Calculations on CoNi2Ga (P4/mmm) with HISS yield a calculated energy band gap of 0.00 eV.
With G0W0 with spin-orbit coupling, we obtain for monoclinic ordered Mg0.6Hg0.4Se (C2, monoclinic) a calculated energy band gap of 2.33 eV.
With DFT (r2SCAN), we obtain for triclinic Y4Pt9Al24 (P-1, triclinic) a calculated energy band gap of 0.00 eV.
With rMS-RPBEl, we obtain for the (100) surface of Pb2FeTaO6 (I4/m) (5.6 Å film) (remark: not the ground state) a calculated energy band gap of 1.12 eV.
Calculations on C7H11MnN5O7 (P-1) with hybrid DFT (HSE06) yield a calculated energy band gap of 3.83 eV.
With hybrid DFT (HSE06), we obtain for Mg3Hg2STe4 (R3m) (+2% uniaxial strain along [1-100]) a calculated energy band gap of 1.08 eV.
With DFT-PBEsol, we obtain for monoclinic Pb3SnTeSSe2 (C2/m, monoclinic) (remark: doubtful: the gap is so narrow that the bands may be crossed or inverted) a calculated energy band gap of 0.02 eV.
With RS-DDH, we obtain for Hf4Se5S3 (Pm) (Pm order with 33% unlike pairs) a calculated energy band gap of 1.13 eV.
Calculations on the tetragonal PdAg4Zn5 (101) surface (P4/mmm, tetragonal) (9.1 Å thick film) with hybrid DFT (HSE06) yield a calculated energy band gap of 0.00 eV.
With DFT (r2SCAN), we obtain for Sc2FeRh9 (P4/mmm) a calculated energy band gap of 0.00 eV.
Calculations on PbGe2SeTe2 (Cm) with DFT (LDA) yield a calculated energy band gap of 0.46 eV.
Calculations on orthorhombic TlPSSe2 (Immm, orthorhombic) with B3PW91 yield a calculated energy band gap of 2.56 eV.